HfTaV2C4 [Cmmm]
functional: SevenNet-l3i5 (machine-learned potential)
cell volume V: 170.8 Å³
number of formula units Z: 2

MgCuZn2 [I4/mmm]
functional: BEEF-vdW
cell volume V: 124.1 Å³
number of atoms in the cell: 8

Al3NP2 [P-4m2]
functional: GGA-PBEsol
cell volume V: 197.3 Å³
number of atoms in the cell: 12
volume per atom: 16.44 Å³

zinc-blende ZnS [F-43m]
functional: DFT-LDA
cell volume V (Z = 4): 151.7 Å³
volume per atom: 18.96 Å³

LuPtSn [P-62m]
functional: r²SCAN
cell volume V: 187.2 Å³
number of atoms in the cell: 9

CaNiPdP2 [I-4m2]
functional: r²SCAN
cell volume V (Z = 2): 154.4 Å³

cubic perovskite RbCaH3
functional: PBEsol+D3(BJ)
cell volume V (5 atoms): 85.49 Å³

H4NI phase III
functional: rVV10
cell volume V (Z = 2): 162.4 Å³
volume per atom: 13.53 Å³

CaBiTe2 [P4/mmm]
functional: r²SCAN
cell volume V: 134.1 Å³
number of formula units Z: 1

V2MoO8 [C2/m]
functional: DFT-LDA
cell volume V (Z = 2): 268.2 Å³

chalcopyrite CuGaSe2 [I-42d]
functional: revPBE+D3(BJ)
cell volume V (16 atoms): 344.5 Å³

LuPdPb [P63mc]
functional: r²SCAN
cell volume V: 134.8 Å³
number of formula units Z: 2
volume per atom: 22.46 Å³